Calculated properties

tetragonal ScTiGa$_{2}$ (space group P4/mmm) by r²SCAN => absorption cross section per unit volume of a small sphere in water from 400 to 700 nm 14 μm²/μm³, absorption cross section per unit volume of a small sphere in water from 700 to 1350 nm 6.6 μm²/μm³
Ba7SrPt3 (space group Cm) by r2SCAN+rVV10 => calculated fundamental gap including spin–orbit effects 0.00 eV